{"formula": "monoclinic K₆TiCrO₇", "sg": "Pc, No. 7", "xc": "PBE+U", "unit cell volume [Å³]": 587.1, "number of formula units Z": 2}
{"formula": "zinc-blende InP", "sg": "F-43m", "xc": "DFT-PBE", "unit cell volume [Å³]": 211.4, "number of formula units Z": 4, "volume per atom [Å³]": 26.42}